Simulation summary

When zinc-blende SnGe is calculated with r2SCAN, the Sn 5s contribution to N(E_F) in states per eV per Sn atom is 0.00, the Sn 5p contribution to N(E_F) in states per eV per Sn atom is 0.002, the Ge 4s contribution to N(E_F) in states per eV per Ge atom is 0.00 and the Ge 4p contribution to N(E_F) in states per eV per Ge atom is 0.004.

When Sr2PdInO6 (strontium palladium indium oxide) in No. 14 is calculated with r2SCAN, the Sr 4d contribution to N(E_F) in states per eV per Sr atom is 0.074, the Pd 4d contribution to N(E_F) in states per eV per Pd atom is 1.34, the In 5s contribution to N(E_F) in states per eV per In atom is 0.010, the In 5p contribution to N(E_F) in states per eV per In atom is 0.019 and the O 2p contribution to N(E_F) in states per eV per O atom is 0.63.

When intermetallic LaRuGa in No. 62 is calculated with r2SCAN, the La 5d contribution to N(E_F) in states per eV per La atom is 0.45, the La 4f contribution to N(E_F) in states per eV per La atom is 0.075, the Ru 4d contribution to N(E_F) in states per eV per Ru atom is 0.61, the Ga 4s contribution to N(E_F) in states per eV per Ga atom is 0.056 and the Ga 4p contribution to N(E_F) in states per eV per Ga atom is 0.32.

When V2Mo2Al3 in R-3m is calculated with r2SCAN, the V 3d contribution to N(E_F) in states per eV per V atom is 1.46, the Mo 4d contribution to N(E_F) in states per eV per Mo atom is 0.84 and the Al 3p contribution to N(E_F) in states per eV per Al atom is 0.25.